Calculated properties

MACE-MPA-0 (machine-learned potential) run on TiTa2Al2 (P4/mbm) finished: softest optical mode frequency at q = 0 (negative if unstable) = 69.31 cm⁻¹